First-principles data

With r²SCAN+U, we obtain for the calcium tungsten fluoride CaWF5 (P2_1/c, No. 14) a ΔE_hull of 56 meV per atom and a density of 4.89 g/cm3.
With r²SCAN+U, we obtain for NiMgSi2O6 (C2/c, No. 15) a ΔE_hull of 14 meV per atom and a density of 3.89 g/cm3.